Computed values

LaYPd$_{4}$Ge$_{2}$ [P$\bar{6}$m2] by r²SCAN -> per-atom electron population of the occupied La(5d) states 1.9, DOS-weighted average of E − E$_{F}$ over occupied La 5d states -2.59 eV, per-atom electron population of the occupied La(4f) states 0.2, DOS-weighted average of E − E$_{F}$ over occupied La 4f states -2.21 eV, per-atom electron population of the occupied Y(4d) states 1.9, DOS-weighted average of E − E$_{F}$ over occupied Y 4d states -2.81 eV
CsNb$_{4}$O$_{10}$ [P2$_{1}$/c] by r²SCAN (remark: the magnetic order is undecided) -> magnetic moment per atom 0.06 Bohr magnetons per atom